Simulation summary

Task: estimate the HSE06 + spin-orbit coupling result for holes in Y$_{3}$Rh$_{9}$Sn$_{3}$Si$_{2}$ [#189].
Answer: highest power factor over relaxation time (300 K) 0.056 ×10¹⁰ W/(m K² s), highest power factor over relaxation time (600 K) 0.38 ×10¹⁰ W/(m K² s) and highest power factor over relaxation time (900 K) 0.57 ×10¹⁰ W/(m K² s)

Q: What does HSE06 + spin-orbit coupling give for holes in cubic Ag2O [Pn-3m]?
A: The highest power factor over relaxation time (with a coefficient of at least 100 microvolt per K, 300 K) is 3.1 ×10¹⁰ W/(m K² s).

Task: estimate the HSE06 + spin-orbit coupling result for electron transport in BaSrGaGeN [#11].
Answer: highest power factor over relaxation time (300 K) 7.6 ×10¹⁰ W/(m K² s), highest power factor over relaxation time (600 K) 20 ×10¹⁰ W/(m K² s) and highest power factor over relaxation time (900 K) 33 ×10¹⁰ W/(m K² s)

Q: What does r2SCAN + spin-orbit coupling give for electron transport in SrCa$_{3}$Ge$_{2}$ [#26] (remark: The undoped crystal's own electrons and holes change the coefficient by 10 μV/K or more up to 10¹⁸ per cm³ at 900 K, and the second set's often at heavier doping and lower temperature too. Those values hang on the gap, and on giving electrons and holes the same relaxation time. r2SCAN usually makes a gap too narrow. HSE06 gives these bands a gap of 0.81 eV)?
A: The highest power factor over relaxation time (with a coefficient of at least 100 microvolt per K, 300 K) is 3.1 ×10¹⁰ W/(m K² s) and the highest power factor over relaxation time (with a coefficient of at least 100 microvolt per K, 600 K) is 19 ×10¹⁰ W/(m K² s).

Q: What does r2SCAN + spin-orbit coupling give for electron transport in La$_{4}$O$_{4}$Se$_{2}$S [#38]?
A: The highest power factor over relaxation time (with a coefficient of at least 100 microvolt per K, 300 K) is 13 ×10¹⁰ W/(m K² s).

Task: estimate the r2SCAN + spin-orbit coupling result for electron transport in chalcopyrite InGaP$_{2}$.
Answer: highest power factor over relaxation time (with a coefficient of at least 100 microvolt per K, 300 K) 14 ×10¹⁰ W/(m K² s)

Task: estimate the r2SCAN + spin-orbit coupling result for holes in Cu$_{2}$CdGeSe$_{4}$ [#7] (remark: The undoped crystal's own electrons and holes change the coefficient by 10 μV/K or more up to 10¹⁸ per cm³ at 300 K, up to 10¹⁹ at 600 K and up to 10²⁰ at 900 K, and the second set's often at heavier doping and lower temperature too. Those values, of which some even have their sign reversed, hang on the gap, and on giving electrons and holes the same relaxation time. r2SCAN usually makes a gap too narrow. HSE06 gives these bands a gap of 0.85 eV).
Answer: highest power factor over relaxation time (with a coefficient of at least 100 microvolt per K, 300 K) 5.8 ×10¹⁰ W/(m K² s)

Task: estimate the r2SCAN + spin-orbit coupling result for electron transport in PtAsP [#198] (remark: The undoped crystal's own electrons and holes change the coefficient by 10 μV/K or more up to 10¹⁹ per cm³ at 900 K, and the second set's often at heavier doping and lower temperature too. Those values hang on the gap, and on giving electrons and holes the same relaxation time. r2SCAN usually makes a gap too narrow. HSE06 gives these bands a gap of 1.10 eV).
Answer: highest power factor over relaxation time (with a coefficient of at least 100 microvolt per K, 300 K) 6.9 ×10¹⁰ W/(m K² s)

Q: What does r2SCAN + spin-orbit coupling give for holes in Ca5Te4S [Immm]?
A: The highest power factor over relaxation time (300 K) is 2.8 ×10¹⁰ W/(m K² s), the highest power factor over relaxation time (600 K) is 9.3 ×10¹⁰ W/(m K² s) and the highest power factor over relaxation time (900 K) is 17 ×10¹⁰ W/(m K² s).

Q: What does HSE06 + spin-orbit coupling give for holes in YIn(PO4)2 [I-4m2]?
A: The highest power factor over relaxation time (300 K) is 14 ×10¹⁰ W/(m K² s), the highest power factor over relaxation time (600 K) is 37 ×10¹⁰ W/(m K² s) and the highest power factor over relaxation time (900 K) is 49 ×10¹⁰ W/(m K² s).

Q: What does HSE06 + spin-orbit coupling give for electron transport in K$_{2}$HfF$_{6}$ [#15]?
A: The highest power factor over relaxation time (300 K) is 6.3 ×10¹⁰ W/(m K² s), the highest power factor over relaxation time (600 K) is 10 ×10¹⁰ W/(m K² s) and the highest power factor over relaxation time (900 K) is 9.9 ×10¹⁰ W/(m K² s).

Task: estimate the HSE06 + spin-orbit coupling result for electron transport in Ag$_{2}$HgGeTe$_{4}$ [#82].
Answer: highest power factor over relaxation time (300 K) 3.3 ×10¹⁰ W/(m K² s), highest power factor over relaxation time (600 K) 11 ×10¹⁰ W/(m K² s) and highest power factor over relaxation time (900 K) 21 ×10¹⁰ W/(m K² s)

Q: What does HSE06 + spin-orbit coupling give for holes in NaI·2H2O [P-1]?
A: The highest power factor over relaxation time (300 K) is 12 ×10¹⁰ W/(m K² s), the highest power factor over relaxation time (600 K) is 11 ×10¹⁰ W/(m K² s) and the highest power factor over relaxation time (900 K) is 10 ×10¹⁰ W/(m K² s).

Q: What does HSE06 + spin-orbit coupling give for holes in BaNiN$_{3}$ [#12]?
A: The highest power factor over relaxation time (300 K) is 15 ×10¹⁰ W/(m K² s), the highest power factor over relaxation time (600 K) is 22 ×10¹⁰ W/(m K² s) and the highest power factor over relaxation time (900 K) is 25 ×10¹⁰ W/(m K² s).

Q: What does HSE06 + spin-orbit coupling give for electron transport in Li$_{7}$Ge$_{2}$ [#65]?
A: The highest power factor over relaxation time (300 K) is 0.15 ×10¹⁰ W/(m K² s), the highest power factor over relaxation time (600 K) is 0.49 ×10¹⁰ W/(m K² s) and the highest power factor over relaxation time (900 K) is 0.84 ×10¹⁰ W/(m K² s).

Q: What does r2SCAN + spin-orbit coupling give for holes in perovskite HgTiO$_{3}$ [#167]?
A: The highest power factor over relaxation time (300 K) is 10 ×10¹⁰ W/(m K² s), the highest power factor over relaxation time (600 K) is 29 ×10¹⁰ W/(m K² s) and the highest power factor over relaxation time (900 K) is 42 ×10¹⁰ W/(m K² s).

Q: What does r2SCAN + spin-orbit coupling give for holes in Nb$_{3}$Sb$_{2}$Te$_{5}$ [#217] (remark: The undoped crystal's own electrons and holes change the coefficient by 10 μV/K or more up to 10¹⁹ per cm³ at 900 K, and the second set's often at heavier doping and lower temperature too. Those values hang on the gap, and on giving electrons and holes the same relaxation time. r2SCAN usually makes a gap too narrow. HSE06 gives these bands a gap of 1.17 eV)?
A: The highest power factor over relaxation time (300 K) is 13 ×10¹⁰ W/(m K² s), the highest power factor over relaxation time (600 K) is 30 ×10¹⁰ W/(m K² s) and the highest power factor over relaxation time (900 K) is 36 ×10¹⁰ W/(m K² s).

Q: What does r2SCAN + spin-orbit coupling give for electron transport in ZrPdSi [#62] (remark: The undoped crystal's own electrons and holes change the coefficient by 10 μV/K or more up to 10²⁰ per cm³ at 300 K, up to 10²¹ at 600 K and up to 10²¹ at 900 K, and the second set's often at heavier doping and lower temperature too. Those values hang on the overlap, and on giving electrons and holes the same relaxation time. HSE06 gives these bands no gap)?
A: The highest power factor over relaxation time (300 K) is 7.5 ×10¹⁰ W/(m K² s), the highest power factor over relaxation time (600 K) is 22 ×10¹⁰ W/(m K² s) and the highest power factor over relaxation time (900 K) is 28 ×10¹⁰ W/(m K² s).

Q: What does r2SCAN + spin-orbit coupling give for electron transport in AgAl$_{3}$As$_{2}$Se$_{2}$ [#115]?
A: The highest power factor over relaxation time (with a coefficient of at least 100 microvolt per K, 300 K) is 1.8 ×10¹⁰ W/(m K² s) and the highest power factor over relaxation time (with a coefficient of at least 100 microvolt per K, 600 K) is 20 ×10¹⁰ W/(m K² s).

Q: What does HSE06 + spin-orbit coupling give for electrons in RbLiSO4 [P21/c]?
A: The highest power factor over relaxation time (300 K) is 3.2 ×10¹⁰ W/(m K² s), the highest power factor over relaxation time (600 K) is 8.7 ×10¹⁰ W/(m K² s) and the highest power factor over relaxation time (900 K) is 16 ×10¹⁰ W/(m K² s).

Q: What does HSE06 + spin-orbit coupling give for electrons in SrMg2N2 [P-3m1]?
A: The highest power factor over relaxation time (300 K) is 11 ×10¹⁰ W/(m K² s), the highest power factor over relaxation time (600 K) is 36 ×10¹⁰ W/(m K² s) and the highest power factor over relaxation time (900 K) is 66 ×10¹⁰ W/(m K² s).

Q: What does HSE06 + spin-orbit coupling give for holes in Hf2SeS3 [P-3m1]?
A: The highest power factor over relaxation time (300 K) is 13 ×10¹⁰ W/(m K² s), the highest power factor over relaxation time (600 K) is 31 ×10¹⁰ W/(m K² s) and the highest power factor over relaxation time (900 K) is 48 ×10¹⁰ W/(m K² s).

Task: estimate the HSE06 + spin-orbit coupling result for holes in BiAsSe$_{3}$ [#11].
Answer: highest power factor over relaxation time (300 K) 10 ×10¹⁰ W/(m K² s), highest power factor over relaxation time (600 K) 25 ×10¹⁰ W/(m K² s) and highest power factor over relaxation time (900 K) 37 ×10¹⁰ W/(m K² s)

Task: estimate the r2SCAN + spin-orbit coupling result for holes in CsNdS2 [R-3m].
Answer: highest power factor over relaxation time (with a coefficient of at least 100 microvolt per K, 300 K) 11 ×10¹⁰ W/(m K² s)